First-principles data

| crystal | space group | system | method | remark | result |
|---|---|---|---|---|---|
| AgSc(SeO4)2 | C2/m | free carriers (electrons) | r2SCAN+SOC | - | maximum S²σ/τ at 300 K 6.9 ×10¹⁰ W/(m K² s); maximum S²σ/τ at 600 K 20 ×10¹⁰ W/(m K² s); maximum S²σ/τ at 900 K 32 ×10¹⁰ W/(m K² s) |
| WOF3 | P2_12_12_1 | - | r2SCAN+U | - | AFM–PM transition temperature T_N 61 K; T_MF 169 K; Θ_CW 142 K; magnon bandwidth 167 meV; maximum spin wave speed c_max 10 km/s; slowest spin-wave velocity v_sw 2.7 km/s |
| beta-La2WO6 | P212121 | electrons | HSE06 | The electrons are so heavy that they may hop rather than move in bands, which the calculation assumes | thermoelectric power (TEP) at 300 K with doping of 1e+18 per cubic centimetre -711 μV K⁻¹; thermoelectric power (TEP) at 300 K with doping of 1e+19 per cubic centimetre -513 μV K⁻¹; thermoelectric power (TEP) at 300 K with doping of 1e+20 per cubic centimetre -314 μV K⁻¹; thermoelectric power (TEP) at 300 K with doping of 1e+21 per cubic centimetre -114 μV K⁻¹ |
| ZrVO4 | I4_1/a | - | r2SCAN+U | has imaginary modes | most negative vibrational frequency of the lattice -73 cm-1; maximum phonon frequency 834 cm-1; highest LO phonon frequency at Γ 806 cm-1 |
| Ca2CuAl7 | P4mm | - | PET-OMAD-S (machine-learned potential) | - | E_form -0.24 eV per atom |
| Li2Ti6O13 (lithium hexatitanate) | C2/m | - | r2SCAN | - | band-gap shift per unit pressure 22.4 meV/GPa; computed volumetric deformation potential of the energy gap -3.09 eV; computed a_V (lowest direct gap) -2.93 eV; bulk modulus of elasticity 138 GPa |
| PtPdNi2Si2 | P4mm | +1.6% strain applied along the [001] axis | PBEsol | - | phonon resistivity ρ_ph perpendicular to c at T = 300 K 12.11 μΩ cm; ρ_ph(300 K) along c 15.55 μΩ cm; λ 0.135; conduction-electron mean free path at 300 K 22.21 nm |
| Pd8AuZn2 | C2/m | - | r2SCAN | - | ⟨q_Bader⟩(Pd) -0.12 e; ⟨q_Bader⟩(Au) -0.18 e; ⟨q_Bader⟩(Zn) 0.56 e |
| FeVSe4 | P2_1/m | - | r2SCAN+rVV10 | - | net spin moment 0.00 μB per atom |
| CrCo5Al4 | P4/mmm | - | r2SCAN | - | ⟨ε_2^inter⟩ (800–2500 nm) 30 |
| LiTl2AgSe2 | Ibam | - | r2SCAN+rVV10 | - | Ag-site V_zz -0.81 ×10²¹ V/m²; electric field gradient asymmetry η at the silver nucleus 0.79; Se-site V_zz 11.4 ×10²¹ V/m²; electric field gradient asymmetry η at the selenium nucleus 0.83 |
| YPtGa2 | Cmcm | - | r2SCAN | - | unscreened Drude plasma frequency ħω_p 4.36 eV; unscreened plasma energy (minimum over polarisation directions) 3.85 eV; lowest volume plasmon energy E_p 14.32 eV; solar-weighted absorptance of an optically thick sample 45 %; luminous transmittance of a 10 nm thick film 24 %; width of the energy range where the principal components of Re ε differ in sign 0.00 eV |